| formula | symmetry | theory | result |
|---|---|---|---|
| PbSbVO5 | P-1 | PBE+U | cell volume 273.6 Å³; number of formula units Z 2; volume per atom 17.10 Å³ |
| CdZn3Se4 | Pmm2 | MACE-MPA-0 (machine-learned potential) | cell volume 201.7 Å³; number of atoms in the cell 8; volume per atom 25.22 Å³ |
| In2PAs | P-4m2 | PBEsol | cell volume (8 atoms) 214.2 Å³ |
| Cs2NiAs2 | Pmma | r²SCAN | cell volume (10 atoms) 358.9 Å³ |